Simulation summary

formula, symmetry, functional, result
BaPd(SeO3)2, C2/c, r²SCAN, average QTAIM charge of Ba 1.71 e; average QTAIM charge of Pd 0.92 e; average QTAIM charge of Se 2.02 e; average QTAIM charge of O -1.11 e
Hg2TcBr8, C2/m, r2SCAN+rVV10, Vzz(Tc) 2.17 ×10²¹ V/m²; Tc-site field-gradient asymmetry parameter 0.09; unsigned quadrupole coupling constant (QCC) of Tc 6.77 MHz; frequency of the uppermost Tc NQR line 1.13 MHz
FrCu2Cl6, C2/m, r2SCAN+rVV10, magnitude of the Cu spin magnetic moment with spin-orbit coupling 0.29 Bohr magnetons
"P-4m2 InGaAs2(100) [zincblende (110)] on R-3m Sr2NBr(10-14), fit 2", -, r2SCAN+rVV10 with HSE06 band edges, valence band lineup (InGaAs2 measured from Sr2NBr) 0.785 eV; conduction band lineup (InGaAs2 measured from Sr2NBr) -1.53 eV
Rb2LiCrCl6, P-3m1, r2SCAN+U+rVV10, mean local plus induced spin moment per Cr atom 3 Bohr magnetons
Ce3B2N4, Immm, r²SCAN, Ce-5d N(EF) per eV per Ce atom 0.17; Ce-4f N(EF) per eV per Ce atom 1.55; B-2p N(EF) per eV per B atom 0.14; N-2p N(EF) per eV per N atom 0.038
Cs2PuO2F4, C2/m, r2SCAN+U, net spin moment 0.22 μ_B/atom
TiMnFeSi, F-43m, r²SCAN, reflectivity (450 nm) 55 %; reflectivity (550 nm) 56 %; reflectivity (633 nm) 54 %; reflectivity (650 nm) 54 %